Computed values

When ordered PbS₀.₆₂₅Se₀.₃₇₅ [No. 8] (Cm-ordered, unlike-pair fraction 42%) is calculated with DFT (r2SCAN), the volume per atom is 28 Å3/atom.